Ba5Cr3O12F [P63]; r2SCAN+U shifted to the HSE06 gap; computed blueshift of the absorption onset from the bandgap 0.03 eV; direct absorption onset at α = 10 μm⁻¹ 2.54 eV; α at 589 nm (direct transitions only) 0.00 per μm; ideal solar cell efficiency η (thickness L = 0.5 μm, direct absorption) 7.7 %
NaGaBr2 [P4/mmm, #123]; r2SCAN+rVV10 shifted to the HSE06 gap; computed blueshift of the absorption onset from the bandgap 0.07 eV; direct absorption onset at α = 10 μm⁻¹ 2.90 eV; α at 589 nm (direct transitions only) 2.0 per μm; ideal solar cell efficiency η (thickness L = 0.5 μm, direct absorption) 23.1 %
SrAgO2 [C2/m, #12]; r2SCAN shifted to the HSE06 gap; computed blueshift of the absorption onset from the bandgap 0.10 eV; direct absorption onset at α = 10 μm⁻¹ 1.70 eV; ideal solar cell efficiency η (thickness L = 0.5 μm, direct absorption) 27.6 %
Tl2LaTbSe4 [P2/m, #10]; r2SCAN+rVV10 shifted to the HSE06 gap (remark: 4f levels left out); computed blueshift of the absorption onset from the bandgap 0.98 eV; direct absorption onset at α = 10 μm⁻¹ 3.43 eV; α at 589 nm (direct transitions only) 0.017 per μm; ideal solar cell efficiency η (thickness L = 0.5 μm, direct absorption) 5.8 %
marcasite-type OsSb2; r2SCAN shifted to the HSE06 gap; computed blueshift of the absorption onset from the bandgap 0.62 eV; direct absorption onset at α = 10 μm⁻¹ 1.71 eV; α at 589 nm (direct transitions only) 15 per μm; ideal solar cell efficiency η (thickness L = 0.5 μm, direct absorption) 14.8 %
ScWN3 [R3c, #161]; r2SCAN shifted to the HSE06 gap; computed blueshift of the absorption onset from the bandgap 0.06 eV; direct absorption onset at α = 10 μm⁻¹ 2.68 eV; α at 589 nm (direct transitions only) 0.00 per μm; ideal solar cell efficiency η (thickness L = 0.5 μm, direct absorption) 11.8 %
C8H5CuN2O2 [P2_1/c, #14]; r2SCAN+rVV10 shifted to the HSE06 gap; computed blueshift of the absorption onset from the bandgap 0.12 eV; direct absorption onset at α = 10 μm⁻¹ 3.28 eV; α at 589 nm (direct transitions only) 1.8 per μm; ideal solar cell efficiency η (thickness L = 0.5 μm, direct absorption) 19.2 %
SrLaCuSe3 [P21/m]; r2SCAN+rVV10 shifted to the HSE06 gap; computed blueshift of the absorption onset from the bandgap 0.84 eV; direct absorption onset at α = 10 μm⁻¹ 3.14 eV; α at 589 nm (direct transitions only) 0.41 per μm; ideal solar cell efficiency η (thickness L = 0.5 μm, direct absorption) 12.5 %
Cu3ScSe3 [R-3]; r2SCAN shifted to the HSE06 gap; computed blueshift of the absorption onset from the bandgap 0.25 eV; direct absorption onset at α = 10 μm⁻¹ 2.21 eV; α at 589 nm (direct transitions only) 8.0 per μm; ideal solar cell efficiency η (thickness L = 0.5 μm, direct absorption) 20.8 %
PbAlRuO6 [P-31c, #163]; r2SCAN shifted to the HSE06 gap; computed blueshift of the absorption onset from the bandgap 0.16 eV; direct absorption onset at α = 10 μm⁻¹ 2.17 eV; α at 589 nm (direct transitions only) 4.5 per μm; ideal solar cell efficiency η (thickness L = 0.5 μm, direct absorption) 20.7 %
C44H24N4 [P-1]; r2SCAN+rVV10 shifted to the HSE06 gap; computed blueshift of the absorption onset from the bandgap 0.15 eV; direct absorption onset at α = 10 μm⁻¹ 1.79 eV; ideal solar cell efficiency η (thickness L = 0.5 μm, direct absorption) 14.4 %
SrEu2(AsO4)2 [R-3m, #166]; r2SCAN shifted to the HSE06 gap; computed blueshift of the absorption onset from the bandgap 0.83 eV; direct absorption onset at α = 10 μm⁻¹ 3.57 eV; α at 589 nm (direct transitions only) 0.00 per μm; ideal solar cell efficiency η (thickness L = 0.5 μm, direct absorption) 6.6 %
AgPd2F6 [P4_2/mnm, #136]; r2SCAN shifted to the HSE06 gap; computed blueshift of the absorption onset from the bandgap 0.26 eV; direct absorption onset at α = 10 μm⁻¹ 1.31 eV; α at 589 nm (direct transitions only) 18 per μm; ideal solar cell efficiency η (thickness L = 0.5 μm, direct absorption) 24.3 %
Ag2Mg2SeO6 [C2/m, #12]; r2SCAN shifted to the HSE06 gap; computed blueshift of the absorption onset from the bandgap 1.46 eV; direct absorption onset at α = 10 μm⁻¹ 4.42 eV; α at 589 nm (direct transitions only) 0.00 per μm; ideal solar cell efficiency η (thickness L = 0.5 μm, direct absorption) 3.9 %
Cs2RbIn9 [I-4m2]; r2SCAN shifted to the HSE06 gap; computed blueshift of the absorption onset from the bandgap 0.15 eV; direct absorption onset at α = 10 μm⁻¹ 0.61 eV; α at 589 nm (direct transitions only) 91 per μm; ideal solar cell efficiency η (thickness L = 0.5 μm, direct absorption) 3.2 %
Tl2PmTbSe4 [P2/m, #10]; r2SCAN+rVV10 shifted to the HSE06 gap (remark: 4f levels left out); computed blueshift of the absorption onset from the bandgap 1.11 eV; direct absorption onset at α = 10 μm⁻¹ 3.48 eV; α at 589 nm (direct transitions only) 0.016 per μm; ideal solar cell efficiency η (thickness L = 0.5 μm, direct absorption) 5.0 %
Y4N2Te3 [Pnna]; r2SCAN+rVV10 shifted to the HSE06 gap; computed blueshift of the absorption onset from the bandgap 0.35 eV; direct absorption onset at α = 10 μm⁻¹ 3.00 eV; α at 589 nm (direct transitions only) 0.00 per μm; ideal solar cell efficiency η (thickness L = 0.5 μm, direct absorption) 11.0 %
MgIrNbO6 [P4_2nm, #102]; r2SCAN shifted to the HSE06 gap; computed blueshift of the absorption onset from the bandgap 0.00 eV; direct absorption onset at α = 10 μm⁻¹ 1.60 eV; α at 589 nm (direct transitions only) 20 per μm; ideal solar cell efficiency η (thickness L = 0.5 μm, direct absorption) 30.8 %
NaU2O2Br6 [Immm, #71]; r2SCAN+rVV10 shifted to the HSE06 gap; computed blueshift of the absorption onset from the bandgap 0.00 eV; direct absorption onset at α = 10 μm⁻¹ 1.42 eV
Ba3LaRuIrO9 [P63mc]; r2SCAN shifted to the HSE06 gap; computed blueshift of the absorption onset from the bandgap 0.10 eV; direct absorption onset at α = 10 μm⁻¹ 1.60 eV; α at 589 nm (direct transitions only) 4.9 per μm; ideal solar cell efficiency η (thickness L = 0.5 μm, direct absorption) 28.8 %
K2FeS2F [P-3m1, #164]; r2SCAN shifted to the HSE06 gap; computed blueshift of the absorption onset from the bandgap 0.05 eV; direct absorption onset at α = 10 μm⁻¹ 2.06 eV; ideal solar cell efficiency η (thickness L = 0.5 μm, direct absorption) 21.6 %
Bi3InTe6 [Cmc2_1, #36]; r2SCAN shifted to the HSE06 gap + SOC; computed blueshift of the absorption onset from the bandgap 0.15 eV; direct absorption onset at α = 10 μm⁻¹ 0.79 eV; α at 589 nm (direct transitions only) 63 per μm; ideal solar cell efficiency η (thickness L = 0.5 μm, direct absorption) 5.8 %
KAuCl4 [P2_1/c, #14]; r2SCAN+rVV10 shifted to the HSE06 gap; computed blueshift of the absorption onset from the bandgap 0.45 eV; direct absorption onset at α = 10 μm⁻¹ 3.40 eV; α at 589 nm (direct transitions only) 0.00 per μm; ideal solar cell efficiency η (thickness L = 0.5 μm, direct absorption) 4.6 %
KTlPb2Cl8 [P2/m]; r2SCAN+rVV10 shifted to the HSE06 gap; computed blueshift of the absorption onset from the bandgap 0.20 eV; direct absorption onset at α = 10 μm⁻¹ 2.88 eV; α at 589 nm (direct transitions only) 0.00 per μm; ideal solar cell efficiency η (thickness L = 0.5 μm, direct absorption) 11.5 %
RbKCu4P2 [I-4m2, #119]; r2SCAN+rVV10 shifted to the HSE06 gap; computed blueshift of the absorption onset from the bandgap 0.00 eV; direct absorption onset at α = 10 μm⁻¹ 1.87 eV; α at 589 nm (direct transitions only) 18 per μm; ideal solar cell efficiency η (thickness L = 0.5 μm, direct absorption) 32.4 %
C30H24Cl2CuN4O2 [P-1, #2]; r2SCAN+rVV10 shifted to the HSE06 gap; computed blueshift of the absorption onset from the bandgap 0.60 eV; direct absorption onset at α = 10 μm⁻¹ 3.39 eV; α at 589 nm (direct transitions only) 0.00 per μm; ideal solar cell efficiency η (thickness L = 0.5 μm, direct absorption) 4.7 %
BiCdNpO6 [P-31c, #163]; r2SCAN shifted to the HSE06 gap; computed blueshift of the absorption onset from the bandgap 0.83 eV; direct absorption onset at α = 10 μm⁻¹ 2.98 eV; α at 589 nm (direct transitions only) 0.35 per μm; ideal solar cell efficiency η (thickness L = 0.5 μm, direct absorption) 8.4 %
Na2Co2F7 [C2/m, #12]; r2SCAN+U shifted to the HSE06 gap; computed blueshift of the absorption onset from the bandgap 0.61 eV; direct absorption onset at α = 10 μm⁻¹ 2.39 eV; α at 589 nm (direct transitions only) 0.00 per μm; ideal solar cell efficiency η (thickness L = 0.5 μm, direct absorption) 12.7 %
KSrZnF6 [Imma, #74]; r2SCAN shifted to the HSE06 gap; computed blueshift of the absorption onset from the bandgap 0.02 eV; direct absorption onset at α = 10 μm⁻¹ 2.26 eV; ideal solar cell efficiency η (thickness L = 0.5 μm, direct absorption) 21.6 %
NaPuO3 [Pnma, #62]; r2SCAN shifted to the HSE06 gap; computed blueshift of the absorption onset from the bandgap 0.22 eV; direct absorption onset at α = 10 μm⁻¹ 2.63 eV; α at 589 nm (direct transitions only) 0.36 per μm; ideal solar cell efficiency η (thickness L = 0.5 μm, direct absorption) 18.0 %
RbHgSbSe3 [P21/c]; r2SCAN+rVV10 shifted to the HSE06 gap; computed blueshift of the absorption onset from the bandgap 0.54 eV; direct absorption onset at α = 10 μm⁻¹ 2.70 eV; α at 589 nm (direct transitions only) 0.00 per μm; ideal solar cell efficiency η (thickness L = 0.5 μm, direct absorption) 12.2 %
C12H4B2Br2Cl4 [C2/c, #15]; r2SCAN+rVV10 shifted to the HSE06 gap; computed blueshift of the absorption onset from the bandgap 0.53 eV; direct absorption onset at α = 10 μm⁻¹ 3.27 eV; α at 589 nm (direct transitions only) 0.00 per μm; ideal solar cell efficiency η (thickness L = 0.5 μm, direct absorption) 3.7 %